DFT results

ZrCrN2 [P4/mmm] by PET-OMat-S (machine-learned potential) → unit cell volume (4 atoms) 43.61 Å³
TaTi2N3 [I4/mmm, #139] by DFT-PBEsol → cell volume (Z = 2) 117.1 Å³, volume per atom 9.762 Å³
Ga2PSb [R3m, #160] by DFT-PBEsol → unit-cell volume (hexagonal axes) 290.0 Å³, number of formula units Z 3
WTaCN [Pmm2, #25] by DFT-PBEsol → unit-cell volume 42.02 Å³, number of atoms in the cell 4